Calculated properties

- LuCu3Al2 (Cmmm): r²SCAN energy above hull 0.0 meV/atom, cohesive energy 4.28 eV/atom, states at Fermi level 0.35 per eV per atom, unenhanced Sommerfeld coefficient 4.98 mJ/(mol K²), density 7.64 g/cm³
- Al₂AuCu₅ (Pbam): r²SCAN energy above hull 21 meV/atom, cohesive energy 3.96 eV/atom, states at Fermi level 0.29 per eV per atom, unenhanced Sommerfeld coefficient 5.44 mJ/(mol K²), density 9.15 g/cm³, formation energy with spin-orbit coupling -0.210 eV/atom
- Y3Au4Zn4 (Immm): r²SCAN energy above hull 19 meV/atom, cohesive energy 3.57 eV/atom, states at Fermi level 0.49 per eV per atom, unenhanced Sommerfeld coefficient 12.8 mJ/(mol K²), density 9.91 g/cm³, formation energy with spin-orbit coupling -0.696 eV/atom
- inverse perovskite Ba₃SiO: r²SCAN+rVV10 isochoric heat capacity (50 K) 57.0 J/(mol K), isochoric heat capacity (100 K) 92.0 J/(mol K), isochoric heat capacity (200 K) 114.0 J/(mol K), isochoric heat capacity (298 K) 119.5 J/(mol K), isochoric heat capacity (600 K) 123.5 J/(mol K), isochoric heat capacity (1000 K) 124.0 J/(mol K)